Calculated properties

Gd1 K1 S2 (space group R3̄m), gap: HSE06, wavelength: 193, period: 100, width: 30, height: 150
functional: Meep, on r2SCAN with the gap of HSE06
wire-grid PER at 193 nm: 30.3 dB
WGP transmittance at 193 nm: 29 %